Calculated properties

When SrPo (Fm-3m) is calculated with derived from a search for surface states (r2SCAN+rVV10), the share of the crystal's semilocal gap that the face keeps is 100 %.